Simulation summary

Compound & Symmetry & Theory & Result \\
\hline
Pd12AlCd3 & Im-3m & PET-OMat-S (machine-learned potential) & conventional cell volume 512.0 Å³; number of atoms in the cell 32; volume per atom 16.00 Å³ \\
Sc$_2$GeN & P6$_3$/mmc & HSE & volume of the conventional unit cell (Z = 2) 122.0 Å³ \\
Ni$_4$SnP$_3$ & Pmn2$_1$ & r²SCAN & unit cell volume 214.7 Å³; number of formula units Z 2 \\
orthorhombic perovskite terbium scandate & - & PBE+D3 & unit cell volume (20 atoms) 246.4 Å³; volume per atom 12.32 Å³ \\